Simulation summary

K<sub>2</sub>BaSiS<sub>4</sub> (space group I-42m) | HSEsol | magnetic moment per formula unit 0.00 μB
TiBe<sub>3</sub> intermetallic (space group R-3m) | r2SCAN | magnetic moment per formula unit 0.93 μB
BaPtH₄ (space group No. 14) | r2SCAN+rVV10 | magnetic moment per formula unit 0.00 μB
Mn3ZnN (space group Pm-3m) | BLYP (remark: not the ground state) | magnetic moment per formula unit 8.77 μB
vanadium palladium boride VPd<sub>15</sub>B<sub>8</sub> (space group Cm) | LDA | magnetic moment per formula unit 0.00 μB
gallium chromium selenide GaCr<sub>4</sub>Se<sub>8</sub> (space group F-43m) | r2SCAN | magnetic moment per formula unit 11.00 μB
Rh<sub>4</sub>CoPtAl<sub>6</sub> intermetallic (space group P4/mmm) | AM05 | magnetic moment per formula unit 0.09 μB
mercury manganese telluride HgMnTe<sub>2</sub> (space group Cm) | HSE06 | magnetic moment per formula unit 0.00 μB
Mn<sub>2</sub>Co<sub>3</sub>Ni<sub>3</sub> intermetallic (space group P-4m2) | PBE (remark: doubtful; another spin order may be lower) | magnetic moment per formula unit 10.14 μB
C49 HfSi<sub>2</sub> (space group Cmcm) | PBE | magnetic moment per formula unit 0.00 μB
silver chromium fluoride AgCrF<sub>5</sub> (space group C2/c) | r2SCAN+U | magnetic moment per formula unit 4.00 μB
MnRh<sub>7</sub>Se<sub>36</sub>Cl<sub>24</sub> (space group P1) | r2SCAN+rVV10 (remark: the magnetic order is undecided) | magnetic moment per formula unit 4.00 μB
cobalt titanium selenide CoTi<sub>2</sub>Se<sub>4</sub> (space group C2/m) | r2SCAN | magnetic moment per formula unit 0.00 μB
lanthanum iron oxide LaFeO<sub>3</sub> (space group P-3m1) | AM05 (remark: another spin order may be lower) | magnetic moment per formula unit 5.0 μB
TiO(NO<sub>3</sub>)<sub>2</sub> (space group Cmc2<sub>1</sub>) | r2SCAN+U+rVV10 | magnetic moment per formula unit 0.00 μB
FeCo<sub>2</sub>Ni intermetallic (space group I-4m2) | TM | magnetic moment per formula unit 6.46 μB
vanadium cobalt arsenide VCoAs (space group Pnma) | PBEsol | magnetic moment per formula unit 0.00 μB
sodium thulium sulfide NaTmS<sub>2</sub> (space group R-3m) | PBEsol+SOC (remark: other calculations of this phase find no net moment) | magnetic moment per formula unit 1.74 μB
PdNi intermetallic (space group P-6m2) | PBEsol | magnetic moment per formula unit 1.08 μB
RbLiS (space group P4/nmm) | r2SCAN+rVV10 | magnetic moment per formula unit 0.00 μB
Ca2BiScO6 (space group P21/c) | r2SCAN | magnetic moment per formula unit 0.00 μB
Mg5O4Te (space group P4/nmm) | r2SCAN+rVV10 | magnetic moment per formula unit 0.00 μB
WSeS (space group P-3m1) | vdW-DF3-opt2 | magnetic moment per formula unit 0.00 μB
BaVO<sub>2</sub>S (space group P4/mmm) | PBEsol | magnetic moment per formula unit 0.34 μB
Cd<sub>2</sub>V<sub>4</sub>O<sub>9</sub>F<sub>2</sub> (space group Cm) | PBE+U (remark: another spin order may be lower) | magnetic moment per formula unit 3.99 μB
TiIr3O8 (space group Immm) | r2SCAN | magnetic moment per formula unit 0.00 μB
cadmium manganese selenide CdMnSe<sub>2</sub> (space group R3m) | rSCAN (remark: not the ground state) | magnetic moment per formula unit 5.0 μB
niobium zirconium titanium oxide NbZr<sub>2</sub>TiO<sub>8</sub> (space group P-4m2) | PBE | magnetic moment per formula unit 0.39 μB
ScCo<sub>2</sub>Ag intermetallic (space group P4/mmm) | r2SCAN (remark: another spin order may be lower) | magnetic moment per formula unit 1.99 μB
Ba<sub>8</sub>EuB<sub>6</sub>N<sub>12</sub> (space group Pm-3m) | PBE+U | magnetic moment per formula unit 6.99 μB
NiCoP<sub>2</sub>S<sub>6</sub> (space group C2) | r2SCAN+rVV10 | magnetic moment per formula unit 0.00 μB
Cu<sub>4</sub>TiTeSe<sub>3</sub> (space group R3m) | HSE06 | magnetic moment per formula unit 0.00 μB